SevenNet-l3i5 (machine-learned potential) gives Ba₃O₉Ti₂Zr (space group P4mm, #99) a cell volume V of 210.2 Å³ and a number of formula units Z of 1.

r2SCAN+rVV10 gives Cl₂Cs₂F₂Pd (space group Cmmm, #65) a cell volume V (14 atoms) of 379.8 Å³ and a volume per atom of 27.13 Å³.

r²SCAN gives Co₄Fe₅ (space group I4/mmm, #139) a cell volume V (Z = 2) of 205.2 Å³ and a volume per atom of 11.40 Å³.

PBE gives Cr₂GdKO₆ (space group P4/mmm, #123) a cell volume V (10 atoms) of 111.3 Å³.

r²SCAN predicts that CrB-type PdZr has a cell volume V (8 atoms) of 152.3 Å³.

rev-vdW-DF2 predicts that AgCoP (space group F-43m, #216) has a cell volume V of 175.8 Å³ and a number of formula units Z of 4.

PET-OMAD-S (machine-learned potential) gives Y2Ge2O7 (space group C2/m) a cell volume V (22 atoms) of 307.8 Å³ and a volume per atom of 13.99 Å³.

mBEEF gives B₃CsS₅ (space group P1, #1) a cell volume V (9 atoms) of 221.0 Å³.

r²SCAN predicts that YRe2SiC (space group C2/m) has a cell volume V (Z = 4) of 310.6 Å³.

PBE predicts that GePbSn₂ (space group Pmm2, #25) has a cell volume V (4 atoms) of 139.3 Å³.

r²SCAN predicts that ClO₄Rb (space group I-42m, #121) has a cell volume V (Z = 2) of 230.2 Å³.

vdW-DF-C09 predicts that CsNbS₂ (space group P-6m2, #187) has a cell volume V of 86.64 Å³, a number of atoms in the cell of 4 and a volume per atom of 21.66 Å³.

r²SCAN predicts that Co₄Ir₃ (space group I4/mmm, #139) has a cell volume V (Z = 2) of 174.9 Å³ and a volume per atom of 12.49 Å³.

vdW-DF3-opt2 predicts that ClGaY (space group P-3m1, #164) has a cell volume V of 143.2 Å³, a number of atoms in the cell of 6 and a volume per atom of 23.86 Å³.

LDA gives BaO₄SrTl₄ (space group P2/m, #10) a cell volume V of 203.2 Å³ and a number of formula units Z of 1.

r2SCAN+U predicts that F₉ThU (space group P422, #89) has a cell volume V (Z = 1) of 138.3 Å³.

vdW-DF-cx gives Bi₂SeTe₂ (space group Immm, #71) a cell volume V of 328.8 Å³ and a number of formula units Z of 2.

PBEsol predicts that C₂OSZr₈ (space group C2/m, #12) has a cell volume V of 413.6 Å³ and a number of formula units Z of 2.

HSE06 predicts that As₂BiGa₄P (space group I-4, #82) has a cell volume V (16 atoms) of 387.4 Å³ and a volume per atom of 24.21 Å³.

r²SCAN predicts that O₄SeTe (space group Ima2, #46) has a cell volume V (24 atoms) of 377.8 Å³.

r²SCAN predicts that Ti4CSb (space group C2/c) has a cell volume V (24 atoms) of 379.9 Å³.

EAM (force field) gives Mo₇Ta (space group P4/mmm, #123) a cell volume V of 126.8 Å³ and a number of atoms in the cell of 8.

r2SCAN+U+rVV10 gives Mn2Ti2F15 (space group C2) a cell volume V of 912.8 Å³ and a number of atoms in the cell of 76.

r2SCAN+rVV10 gives KNaS₂ (space group P-62m, #189) a cell volume V of 313.1 Å³ and a number of formula units Z of 3.

HSE06+D3 gives TePCl (space group P3m1) a cell volume V (3 atoms) of 73.79 Å³.

MACE-MPA-0 (machine-learned potential) predicts that O₄SiSn (space group Ima2, #46) has a cell volume V of 575.7 Å³ and a number of atoms in the cell of 24.

r2SCAN+rVV10 predicts that AlLaTe₂ (space group Pm, #6) has a cell volume V (4 atoms) of 117.2 Å³.

r2SCAN+U+rVV10 predicts that Ba₁₆I₄₈RbV₇ (space group P-1, #2) has a cell volume V of 2881 Å³ and a number of atoms in the cell of 72.

r2SCAN+rVV10 gives PdSbU (space group P6₃mc, #186) a cell volume V (6 atoms) of 138.5 Å³.

r2SCAN+rVV10 gives PtS₄Sn (space group P2/m, #10) a cell volume V (6 atoms) of 125.5 Å³ and a volume per atom of 20.92 Å³.

r2SCANh gives Be (space group P6₃/mmc, #194) a cell volume V (2 atoms) of 15.80 Å³ and a volume per atom of 7.900 Å³.

PBE gives L12 NbZn₃ (space group Pm-3m, #221) a cell volume V (4 atoms) of 61.04 Å³.